r2SCAN+rVV10 run on brannerite-type CdV2O6 (space group C2/m) finished: unit cell volume (18 atoms) = 210.6 Å³, volume per atom = 11.70 Å³
PET-MAD-S 1.6 (machine-learned potential) run on orthorhombic Cu2 S2 Se2 Ti1 Zn1 (space group Fmm2, #42) finished: unit cell volume (32 atoms) = 649.5 Å³
r2SCAN meta-GGA run on trigonal Be2 Ir2 K2 O9 (space group P-3m1, #164) finished: unit-cell volume (15 atoms) = 187.3 Å³
r2SCAN+rVV10 run on tetragonal As3 F1 K2 Mn4 (space group I-4m2, #119) finished: unit cell volume (20 atoms) = 441.0 Å³